Crystal; Space group; Method; Result
BaSnP2; I-42d, No. 122; r2SCAN+rVV10; "effective mass of conduction electrons within the a–b plane 0.45 m_0; electron m* (∥ c) 0.83 m_0"
Cs3Al2F9; P63/mmc, No. 194; r²SCAN; "effective mass of conduction electrons within the a–b plane 0.51 m_0; electron m* (∥ c) 0.45 m_0"
MgNi2O4; P-1; r2SCAN+U; "me* at 10° from b 2.0 m_0; electron effective mass me* at 35° to [11−1] 7.2 m_0; electron effective mass me* at 30° to [101] 45 m_0"
Ca2BiAt; R-3m, No. 166; r2SCAN+rVV10; "effective mass of conduction electrons within the a–b plane 0.18 m_0; electron m* (∥ c) 0.25 m_0"
CuScOSe; P4/nmm, No. 129; r²SCAN; "effective mass of conduction electrons within the a–b plane 1.7 m_0; electron m* (∥ c) 0.96 m_0"
Ti2Pt2AlSb; I-42d, No. 122; r²SCAN; "effective mass of conduction electrons within the a–b plane 0.64 m_0; electron m* (∥ c) 1.2 m_0"
BaYCuSe3; P21/m; r2SCAN+rVV10; "electron effective mass along b 0.29 m_0; electron effective mass along the a axis 0.43 m_0; me* (⊥ ab) 41 m_0"
CsHgBr2; I-42m, No. 121; r2SCAN+rVV10; "effective mass of conduction electrons within the a–b plane 0.55 m_0; electron m* (∥ c) 0.15 m_0"
CuMg2InSe4; Cm, No. 8; r2SCAN+rVV10; "electron effective mass along b 0.10 m_0; electron effective mass in a direction tilted 8 degrees from the c axis 0.11 m_0; effective electron mass at 8° to the a* axis 0.21 m_0"
Li4BeBr6; Cc, No. 9; r2SCAN+rVV10; "electron effective mass in a direction tilted 6 degrees from the c axis 0.41 m_0; effective mass of electrons in the plane perpendicular to that direction 0.42 m_0"
TlIn2PuI6; R3, No. 146; r2SCAN+rVV10; "effective mass of conduction electrons within the a–b plane 32 m_0; electron m* (∥ c) 26 m_0"
C10H16Cl2N4; C2/c; r2SCAN+rVV10; "electron effective mass along the a axis 4.6 m_0; electron effective mass along b 6.9 m_0; me* (⊥ ab) 12 m_0"
AgC12N2H8Cl; C2, No. 5; r2SCAN+rVV10; "electron effective mass me* at 19° to [10−1] 2.1 m_0; electron effective mass along b 5.0 m_0; electron effective mass me* at 34° to [101] 5.3 m_0"
SrAgZn2F8; I-4, No. 82; r²SCAN; effective mass of conduction electrons within the a–b plane 5.1 m_0
CuZrF6; C2/m, No. 12; r²SCAN; "electron effective mass along b 24 m_0; electron effective mass along the a axis 25 m_0"
CsMn2Br6; C2/m, No. 12; r2SCAN+U+rVV10; "electron effective mass along b 1.3 m_0; electron effective mass along the a axis 5.8 m_0; me* (⊥ ab) 21 m_0"